Computed values

Q: What does r2SCAN+rVV10 give for amorphous Si0.82Zr0.18O0.494N1.004 (remark: a learned potential made the glass; this method failed its lab check; its conductivities tend to be low)?
A: The thermal conductivity at 100 K from Allen-Feldman theory is 0.423 W/m-K, the thermal conductivity at 150 K from Allen-Feldman theory is 0.651 W/m-K, the thermal conductivity at 200 K from Allen-Feldman theory is 0.827 W/m-K, the thermal conductivity at 250 K from Allen-Feldman theory is 0.960 W/m-K, the thermal conductivity at 400 K from Allen-Feldman theory is 1.20 W/m-K and the thermal conductivity at 500 K from Allen-Feldman theory is 1.28 W/m-K.